Simulation summary

cubic intermetallic BaPt4Ga (space group F-43m)
functional: r2SCAN+SOC
volume: 19.3 Å³/atom

BaSnBi (space group Cmcm)
functional: r2SCAN+rVV10
volume: 35.2 Å³/atom

tetragonal intermetallic SrNi9Zn4 (space group I4/mcm)
functional: r²SCAN
volume: 13.1 Å³/atom

rhombohedral CaZnAsCl (space group R-3m)
functional: rVV10
volume: 23.7 Å³/atom